DFT results

Within HLE17, the (010) surface of InAl2Sb3 (Cc) (13.3 Å film) is found to have a surface ionization energy of 5.86 eV.
Within r2SCAN+rVV10, monoclinic MnIn14GeTe8Se16 (Cm) is found to have a density of 5.03 g/cm³, an energy above competing phases of 31 meV/atom and a cohesive energy of 3.25 eV/atom.
Within r²SCAN, Sc2Ni4Pd2B (P4/mmm) is found to have a nearest neighbours (Ni–B) of 1.91 Å, a nearest neighbours (Ni–Pd) of 2.69 Å and a nearest neighbours (Sc–Ni) of 2.69 Å.
Within r2SCAN+rVV10, rhombohedral Li3Ag2SnBr8 (R3m) is found to have a volume of 26.6 Å³ per atom.
Within r2SCAN+U, the O 1s core level of Mg2VO3 (P-3m1) is found to have a binding energy from the valence band top of 531.24 eV.
Within WC, orthorhombic ordered In0.75Al0.25Sb0.25P0.75 (Pmm2) is found to have a volume of 26.1 Å³ per atom.
monoclinic ordered Sr0.5Ca1.5NBr (Pm) was studied in GGA-PBEsol, where its mean distance from Sr to its 3 nearest neighbours equals 2.564 Å and its mean distance from Ca to its 3 nearest neighbours equals 2.457 Å.
Within RPBE, the (100) facet of monoclinic Ta6Ru6AsTe23 (Cm) (slab: large) is found to have an adsorption energy of CO by RPBE of -0.01 eV.
Within r²SCAN, YMg2Ga9 (P4/mmm) is found to have a states at the Fermi level per eV per atom of its element (Y 4d) of 0.58, a states at the Fermi level per eV per atom of its element (Ga 4s) of 0.11 and a states at the Fermi level per eV per atom of its element (Ga 4p) of 0.28.
Within r²SCAN, orthorhombic SrMgInAl2 (Imm2) is found to have a states at the Fermi level of 0.25 per eV per atom.
monoclinic ordered Cd0.25Zn0.75Se0.25S0.75 (Cm) was studied in HSE, where its computed least direct gap equals 2.66 eV.
Within r2SCAN shifted to the HSE06 gap, rhombohedral RbLaO2 (R-3m) is found to have a refractive index at 589 nm (across c) of 1.91 and a refractive index at 589 nm (along c) of 1.82.
Within HSE, AuAsSe (P21/c) is found to have a computed band gap of 0.39 eV.
Nitrogen at the selenium position (N_{Se}) in rhombohedral ordered Cd0.2Zn0.8Se (R3m) (at (0, 0, 0.64) on Wyckoff site 3a, growth optimized to form this defect) was studied in r2SCAN with HSE06 band edges (remark: further charges may be stable), where its formation energy with Fermi level in mid gap equals 2.01 eV.
tetragonal CuGa2AsSe2 (I-4m2) was studied in r²SCAN, where its hole mass (in the ab plane) equals 0.51 m_e and its hole mass (along c) equals 0.73 m_e.
Within r²SCAN, rhombohedral Hf3Fe8Zn (R3m) is found to have a magnetisation of 1.07 T and a spin polarisation at Fermi level of -38 %.